First-principles data

According to r2SCAN+rVV10 with HSE06 band edges, Pnma LaAsTe(001) on F-43m ZnS(110) has a valence-band edge of the film above that of the substrate of 1.98 eV and a conduction-band edge of the film above that of the substrate of -0.97 eV.